crystal; space group; functional; result
Ba3Zn2Bi2Sb2; C2/m; r2SCAN+rVV10; "volume of the conventional unit cell 611.3 Å³; number of atoms in the cell 18"
InGeSb; R-3m; DFT (r2SCAN); volume of the conventional unit cell (hexagonal axes, Z = 6) 560.7 Å³